Computed values

Compound & Space group & Functional & C11 [GPa] & C12 [GPa] & C13 [GPa] & C22 [GPa] & C23 [GPa] & C33 [GPa] \\
\hline
La3Ni2Al3 & Cmcm & r²SCAN & 91.0 & 61.4 & 47.0 & 51.3 & 45.3 & 98.1 \\